Calculated properties

Ca4Cu8SiGeAs6 (I-42m) by MACE-MPA-0 (machine-learned potential) -> volume of the conventional unit cell (40 atoms) 712.0 Å³, volume per atom 17.80 Å³
Na4Ga3Ti3O12I (P-43n) by r²SCAN -> volume of the conventional unit cell (Z = 2) 842.3 Å³
Ba₁₆Sn₇SiS₃₂ (P1, triclinic) by r²SCAN+rVV10 -> volume of the conventional unit cell 1594 Å³, number of formula units Z 1
VOBr3 (Aem2) by PET-OMat-S+D3(BJ) (machine-learned potential) -> volume of the conventional unit cell (20 atoms) 632.6 Å³
FeRu (Fd-3m) by PBEsol (remark: not the ground state) -> volume of the conventional unit cell (Z = 16) 389.9 Å³
AlGeS (R-3m) by r²SCAN+rVV10 -> volume of the conventional unit cell (hexagonal axes) 398.3 Å³, number of atoms in the cell 18, volume per atom 22.13 Å³
Al3NO7 (R3m) by MACE-MPA-0 (machine-learned potential) -> volume of the conventional unit cell (hexagonal axes) 352.6 Å³, number of formula units Z 3
CsScO₂ (I-42d, tetragonal) by r²SCAN+rVV10 -> volume of the conventional unit cell (Z = 4) 325.0 Å³, volume per atom 20.31 Å³